Calculated properties

At the r2SCAN+rVV10 level, RePt3S8 in C2/m shows a volume of the conventional unit cell (24 atoms) of 444.5 Å³. At the HSE06 level, LaLu2Cu in P4mm shows a volume of the conventional unit cell of 110.9 Å³ and a number of atoms in the cell of 4. At the GGA-PBE level, Zn4SSeTe2 in P4mm shows a volume of the conventional unit cell of 179.9 Å³, a number of formula units Z of 1 and a volume per atom of 22.49 Å³. According to r2SCAN+rVV10, HgPdCl4 in P-421m has a volume of the conventional unit cell (12 atoms) of 310.9 Å³ and a volume per atom of 25.91 Å³. According to GGA-PBEsol, LiBiTi2O6 in R3 has a volume of the conventional unit cell (hexagonal axes) of 338.8 Å³ and a number of formula units Z of 3. At the r2SCAN+rVV10 level, TiW2O in P4/nmm shows a volume of the conventional unit cell (8 atoms) of 102.8 Å³ and a volume per atom of 12.85 Å³. At the r2SCAN+rVV10 level, Ca2IrZn3 in R-3m shows a volume of the conventional unit cell (hexagonal axes) of 326.3 Å³, a number of atoms in the cell of 18 and a volume per atom of 18.13 Å³. According to r²SCAN, CsCl-type PdIn has a volume of the conventional unit cell (2 atoms) of 34.85 Å³. According to PET-OMat-S (machine-learned potential), VMoN2 in P-3m1 has a volume of the conventional unit cell of 37.57 Å³ and a number of atoms in the cell of 4. According to r²SCAN, SrRh2SnBi in P4/nmm has a volume of the conventional unit cell (10 atoms) of 229.3 Å³. At the LDA level, PtCu in Pm-3m shows a volume of the conventional unit cell (2 atoms) of 25.62 Å³. At the GGA-PBEsol level, USbTe in P4/nmm shows a volume of the conventional unit cell (Z = 2) of 159.2 Å³. According to SevenNet-0 (machine-learned potential), LaAuIn5 in P4/mmm has a volume of the conventional unit cell of 183.0 Å³ and a number of formula units Z of 1. According to PET-OMat-S (machine-learned potential), Tl2Te5 in I4/m has a volume of the conventional unit cell of 524.3 Å³ and a number of atoms in the cell of 14. According to r2SCAN, at 300 K with vibrations, B1 sodium fluoride has a volume of the conventional unit cell of 100.3 Å³ and a number of atoms in the cell of 8. According to GAM, ordered Hg0.5Mg0.5S0.25Te0.75 in Pmmm has a volume of the conventional unit cell (8 atoms) of 226.5 Å³. At the r²SCAN level, SrPbHf2O6 in Cm shows a volume of the conventional unit cell (20 atoms) of 301.0 Å³ and a volume per atom of 15.05 Å³. According to LDA, CdHg4SeTe4 in R3m has a volume of the conventional unit cell (hexagonal axes) of 974.1 Å³, a number of formula units Z of 3 and a volume per atom of 32.47 Å³. According to r2SCAN+rVV10, CuPtS2 in C2/m has a volume of the conventional unit cell (16 atoms) of 277.8 Å³ and a volume per atom of 17.36 Å³. According to GGA-PBEsol, ordered Zr4Al0.5Ga0.5 in P4/m has a volume of the conventional unit cell (10 atoms) of 207.0 Å³. At the r²SCAN level, ZrTaGa in P4/nmm shows a volume of the conventional unit cell of 113.8 Å³ and a number of atoms in the cell of 6. At the r2SCAN+rVV10 level, Ti2SiTe6 in P-31m shows a volume of the conventional unit cell of 249.8 Å³ and a number of formula units Z of 1. According to GGA-PBEsol, cubic perovskite BaMoO3 in Pm-3m has a volume of the conventional unit cell of 64.75 Å³ and a number of formula units Z of 1. At the r²SCAN level, VIr5 in P4/mmm shows a volume of the conventional unit cell of 84.06 Å³ and a number of formula units Z of 1. According to BLYP, fcc lead has a volume of the conventional unit cell of 139.5 Å³ and a number of atoms in the cell of 4. At the r²SCAN level, ZnInPS in R3m shows a volume of the conventional unit cell (hexagonal axes, Z = 3) of 275.3 Å³. At the SOGGA11 level, CuPdAs in P4/nmm shows a volume of the conventional unit cell of 92.99 Å³ and a number of atoms in the cell of 6. According to GGA-PBEsol, SrCuSi in P6_3/mmc has a volume of the conventional unit cell of 131.9 Å³, a number of atoms in the cell of 6 and a volume per atom of 21.99 Å³. At the MACE-MPA-0+D3(BJ) (machine-learned potential) level, ordered Sr0.5Ca0.5Bi2O4 in Cm shows a volume of the conventional unit cell of 497.5 Å³ and a number of atoms in the cell of 28. At the vdW-DF-C09 level, ordered Hf0.5Zr0.5Se2 in P-4m2 shows a volume of the conventional unit cell (6 atoms) of 141.1 Å³. According to SCAN, wurtzite zinc sulfide in P6_3mc has a volume of the conventional unit cell of 77.35 Å³ and a number of formula units Z of 2. At the PET-OMat-S (machine-learned potential) level, beryllium tungstate in F-43m shows a volume of the conventional unit cell of 497.3 Å³ and a number of atoms in the cell of 24.